First-principles data

[DFT-r2SCAN] spinel ZnSc2Se4: unit cell volume (56 atoms) = 1334 Å³, volume per atom = 23.83 Å³
[r2SCAN+rVV10] Ca2Ni3O8 (C2/m): unit cell volume = 284.4 Å³, number of formula units Z = 2